* NiAg4 (I4/m, No. 87): r2SCAN meta-GGA unit cell volume (Z = 2) 158.4 Å³
* SrSn4Te5 (Immm): r2SCAN+rVV10 unit cell volume 658.6 Å³, number of formula units Z 2, volume per atom 32.93 Å³
* SrCaAuAg (F-43m, No. 216): DFT (PBEsol) unit cell volume (Z = 4) 406.0 Å³
* FrLuSe2 (R-3m, No. 166): r2SCAN+rVV10 unit cell volume (hexagonal axes) 376.6 Å³, number of formula units Z 3, volume per atom 31.39 Å³
* BaSrTi2O6 (R3m): MACE-MPA-0+D3(BJ) (machine-learned potential) unit cell volume (hexagonal axes) 377.6 Å³, number of atoms in the cell 30
* Mg5STe3Se (Cm, No. 8): HSE06 hybrid DFT unit cell volume 591.9 Å³, number of atoms in the cell 20
* Lu2ScInGaN5 (Imm2, No. 44): DFT (PBEsol) unit cell volume (Z = 2) 238.2 Å³
* BaH2 (P42/mnm, No. 136): MACE-MPA-0+D3(BJ) (machine-learned potential) unit cell volume (6 atoms) 142.5 Å³
* Ti3Ta3Al2 (R32, No. 155): PET-OMat-S (machine-learned potential) unit cell volume (hexagonal axes) 411.2 Å³, number of atoms in the cell 24
* CaRhPdGe2 (I-4m2, No. 119): r2SCAN meta-GGA unit cell volume 181.7 Å³, number of atoms in the cell 10
* InGaAl5As7 (Cm, No. 8): PET-OMat-S (machine-learned potential) unit cell volume 681.6 Å³, number of atoms in the cell 28
* La4O4BrClI2 (I4mm, No. 107): MACE-MPA-0 (machine-learned potential) unit cell volume 615.0 Å³, number of atoms in the cell 24
* K2Mn8O17 (C2/m, No. 12): PBE+U unit cell volume 693.9 Å³, number of formula units Z 2
* NiPt2P6 (Pbca, No. 61): r2SCAN meta-GGA unit cell volume 540.0 Å³, number of formula units Z 4
* MgZn5S6 (Pmm2, No. 25): r2SCAN meta-GGA unit cell volume (Z = 1) 240.8 Å³, volume per atom 20.06 Å³
* PdHf2O5 (P4/mbm): r2SCAN meta-GGA unit cell volume (16 atoms) 211.2 Å³
* PdGeSe3 (C2/m, No. 12): rev-vdW-DF2 unit cell volume 489.9 Å³, number of atoms in the cell 20
* MgPd2Sn (P4/mmm, No. 123): r2SCAN meta-GGA unit cell volume (Z = 1) 67.12 Å³
* LuHg2 (P6/mmm, No. 191): r2SCAN meta-GGA unit cell volume 68.34 Å³, number of formula units Z 1
* YZn2Ga (Amm2, No. 38): PET-OMat-S (machine-learned potential) unit cell volume (Z = 4) 298.5 Å³
* BaMgAs (I4/mmm): DFT (PBEsol) (remark: doubtful: it relaxed to a cell whose proportions differ from the given one's by over 8%) unit cell volume 337.4 Å³, number of formula units Z 4, volume per atom 28.12 Å³
* Tl2InGaBr4 (P2/m, No. 10): r2SCAN+rVV10 unit cell volume 273.8 Å³, number of formula units Z 1, volume per atom 34.23 Å³
* BiAuSe2 (R-3m, No. 166): r2SCAN+rVV10 unit cell volume (hexagonal axes) 379.4 Å³, number of formula units Z 3
* Cs3Pm2HoS6 (C2/m, No. 12): r2SCAN+rVV10 unit cell volume (Z = 2) 711.8 Å³, volume per atom 29.66 Å³
* CaPdSi2Ge (I4mm, No. 107): SevenNet-0 (machine-learned potential) unit cell volume 189.7 Å³, number of formula units Z 2, volume per atom 18.97 Å³
* Mg2Hg2Zn3S7 (Cm): HSE06 hybrid DFT unit cell volume 623.9 Å³, number of atoms in the cell 28
* Cu3Ni (P63/mmc, No. 194): PET-OMat-S (machine-learned potential) unit cell volume 92.01 Å³, number of atoms in the cell 8
* NpPt15Al4 (P4/mmm, No. 123): r2SCAN meta-GGA unit cell volume 306.8 Å³, number of formula units Z 1, volume per atom 15.34 Å³
* Mn2TiO6 (Pnc2, No. 30): r2SCAN+U unit cell volume 343.1 Å³, number of atoms in the cell 36
* La3Rh2CuIn3 (P-62m): r2SCAN+SOC unit cell volume 208.2 Å³, number of atoms in the cell 9
* MoCoRh5In (Pmmm, No. 47): HSEsol (remark: doubtful) unit cell volume 111.2 Å³, number of formula units Z 1
* SnSi2 (Cm, No. 8): GFN1-xTB (tight binding) unit cell volume 594.3 Å³, number of formula units Z 8, volume per atom 24.76 Å³